crystal  space group  case  theory  remark  result
antifluorite Na$_{2}$Se  Fm$\bar{3}$m, No. 225  N substituting for Se ($\mathrm{N_{Se}}$)  r2SCAN+rVV10 with HSE06 band edges  -  number of unpaired electrons (q = +2) 1; number of unpaired electrons (q = +1) 2; number of unpaired electrons (q = 0) 1; number of unpaired electrons (q = -1) 0.00
Ge$_{0.32}$Sb$_{0.38}$Se$_{0.3}$ glass  -  -  r2SCAN with HSE06's shift  a learned potential made the glass; this method failed a lab check: Tauc gap, between like materials  calculated band gap energy by the Tauc method 0.288 eV
MgBe$_{2}$Te$_{3}$  Cc, No. 9  -  hybrid DFT (HSE06)  -  calculated VBM–CBM gap 2.76 eV
Ta$_{5}$Mn$_{4}$P$_{4}$  I4/m, No. 87  -  DFT (r2SCAN)  -  average Bader charge of Ta 1.05 e; average Bader charge of Mn 0.27 e; average Bader charge of P -1.58 e